Computed values

According to DFT (r2SCAN), a vacancy–carbon defect pair (V$_\text{Al}$–C$_\text{Al}$) in α-Al$_2$O$_3$ (remark: C_Al–v_Al(-3) may not be converged; v_Al can rearrange into a lower defect) has a binding energy (positive if they attract) (C_Al(0) + v_Al(-3) → C_Al–v_Al(-3)) of 0.90 eV.